{"formula": "HfRhZn2", "sg": "Pmmn", "xc": "r2SCAN", "remark": "metallic, and in good metals electrons carry most of the heat", "ratio of bulk modulus to shear modulus": 2.61, "longitudinal acoustic velocity [km s⁻¹]": 4.48, "S-wave velocity VS [km s⁻¹]": 2.26, "average acoustic velocity [km s⁻¹]": 2.53, "θD [K]": 303, "minimum lattice thermal conductivity [W/m-K]": 0.81}
{"formula": "La2PdIn8", "sg": "P4/mmm", "xc": "r2SCAN", "remark": "metallic, and in good metals electrons carry most of the heat", "ratio of bulk modulus to shear modulus": 1.92, "longitudinal acoustic velocity [km s⁻¹]": 3.68, "S-wave velocity VS [km s⁻¹]": 2.04, "average acoustic velocity [km s⁻¹]": 2.27, "θD [K]": 229, "minimum lattice thermal conductivity [W/m-K]": 0.50}
{"formula": "Mn3Fe2Ge3", "sg": "P63/mcm", "xc": "r2SCAN", "remark": "metallic, and in good metals electrons carry most of the heat", "ratio of bulk modulus to shear modulus": 2.32, "longitudinal acoustic velocity [km s⁻¹]": 4.86, "S-wave velocity VS [km s⁻¹]": 2.54, "average acoustic velocity [km s⁻¹]": 2.84, "θD [K]": 354, "minimum lattice thermal conductivity [W/m-K]": 0.97}
{"formula": "Cr2CoRu", "sg": "Immm", "xc": "r2SCAN", "remark": "metallic, and in good metals electrons carry most of the heat", "ratio of bulk modulus to shear modulus": 1.84, "longitudinal acoustic velocity [km s⁻¹]": 5.74, "S-wave velocity VS [km s⁻¹]": 3.22, "average acoustic velocity [km s⁻¹]": 3.59, "θD [K]": 456, "minimum lattice thermal conductivity [W/m-K]": 1.2}
{"formula": "Rb2O2", "sg": "Immm", "xc": "r2SCAN", "ratio of bulk modulus to shear modulus": 2.70, "longitudinal acoustic velocity [km s⁻¹]": 3.41, "S-wave velocity VS [km s⁻¹]": 1.70, "average acoustic velocity [km s⁻¹]": 1.90, "θD [K]": 202, "minimum lattice thermal conductivity [W/m-K]": 0.48}
{"formula": "AgIrAsO6", "sg": "P-31c", "xc": "r2SCAN", "ratio of bulk modulus to shear modulus": 2.91, "longitudinal acoustic velocity [km s⁻¹]": 4.41, "S-wave velocity VS [km s⁻¹]": 2.14, "average acoustic velocity [km s⁻¹]": 2.40, "θD [K]": 315, "minimum lattice thermal conductivity [W/m-K]": 0.93}
{"formula": "NiPdPtGa", "sg": "Pmmm", "xc": "r2SCAN", "remark": "metallic, and in good metals electrons carry most of the heat", "ratio of bulk modulus to shear modulus": 2.59, "longitudinal acoustic velocity [km s⁻¹]": 4.82, "S-wave velocity VS [km s⁻¹]": 2.44, "average acoustic velocity [km s⁻¹]": 2.73, "θD [K]": 340, "minimum lattice thermal conductivity [W/m-K]": 0.94}
{"formula": "Ti2VPtC", "sg": "P4/mmm", "xc": "r2SCAN", "remark": "metallic, and in good metals electrons carry most of the heat", "ratio of bulk modulus to shear modulus": 1.87, "longitudinal acoustic velocity [km s⁻¹]": 6.34, "S-wave velocity VS [km s⁻¹]": 3.55, "average acoustic velocity [km s⁻¹]": 3.95, "θD [K]": 492, "minimum lattice thermal conductivity [W/m-K]": 1.3}
{"formula": "Sc6AlAs2", "sg": "P-62m", "xc": "r2SCAN", "remark": "metallic, and in good metals electrons carry most of the heat", "ratio of bulk modulus to shear modulus": 1.65, "longitudinal acoustic velocity [km s⁻¹]": 6.07, "S-wave velocity VS [km s⁻¹]": 3.52, "average acoustic velocity [km s⁻¹]": 3.91, "θD [K]": 421, "minimum lattice thermal conductivity [W/m-K]": 0.96}
{"formula": "CsN3O4", "sg": "Pca21", "xc": "r2SCAN", "ratio of bulk modulus to shear modulus": 2.31, "longitudinal acoustic velocity [km s⁻¹]": 2.72, "S-wave velocity VS [km s⁻¹]": 1.43, "average acoustic velocity [km s⁻¹]": 1.59, "θD [K]": 187, "minimum lattice thermal conductivity [W/m-K]": 0.48}
{"formula": "Nd3Mn4Sn4", "sg": "Immm", "xc": "r2SCAN", "remark": "metallic, and in good metals electrons carry most of the heat", "ratio of bulk modulus to shear modulus": 1.53, "longitudinal acoustic velocity [km s⁻¹]": 4.28, "S-wave velocity VS [km s⁻¹]": 2.53, "average acoustic velocity [km s⁻¹]": 2.80, "θD [K]": 290, "minimum lattice thermal conductivity [W/m-K]": 0.63}
{"formula": "TaPd5Zn", "sg": "P4/mmm", "xc": "r2SCAN", "remark": "metallic, and in good metals electrons carry most of the heat", "ratio of bulk modulus to shear modulus": 2.26, "longitudinal acoustic velocity [km s⁻¹]": 4.80, "S-wave velocity VS [km s⁻¹]": 2.53, "average acoustic velocity [km s⁻¹]": 2.83, "θD [K]": 337, "minimum lattice thermal conductivity [W/m-K]": 0.88}
{"formula": "Cs2Ag2Ni(SCN)6·2H2O", "sg": "P21/c", "xc": "r2SCAN+rVV10", "ratio of bulk modulus to shear modulus": 2.64, "longitudinal acoustic velocity [km s⁻¹]": 2.77, "S-wave velocity VS [km s⁻¹]": 1.39, "average acoustic velocity [km s⁻¹]": 1.56, "θD [K]": 179, "minimum lattice thermal conductivity [W/m-K]": 0.46}
{"formula": "Li6Zn3(BO3)4", "sg": "P-1", "xc": "r2SCAN", "ratio of bulk modulus to shear modulus": 2.19, "longitudinal acoustic velocity [km s⁻¹]": 6.55, "S-wave velocity VS [km s⁻¹]": 3.49, "average acoustic velocity [km s⁻¹]": 3.90, "θD [K]": 540, "minimum lattice thermal conductivity [W/m-K]": 1.6}
{"formula": "Cr2Pd4Au3", "sg": "C2/m", "xc": "r2SCAN", "remark": "metallic, and in good metals electrons carry most of the heat", "ratio of bulk modulus to shear modulus": 2.95, "longitudinal acoustic velocity [km s⁻¹]": 4.16, "S-wave velocity VS [km s⁻¹]": 2.01, "average acoustic velocity [km s⁻¹]": 2.26, "θD [K]": 268, "minimum lattice thermal conductivity [W/m-K]": 0.73}
{"formula": "HfZrP2", "sg": "P-3m1", "xc": "r2SCAN", "remark": "metallic, and in good metals electrons carry most of the heat", "ratio of bulk modulus to shear modulus": 1.67, "longitudinal acoustic velocity [km s⁻¹]": 5.93, "S-wave velocity VS [km s⁻¹]": 3.42, "average acoustic velocity [km s⁻¹]": 3.80, "θD [K]": 428, "minimum lattice thermal conductivity [W/m-K]": 1.0}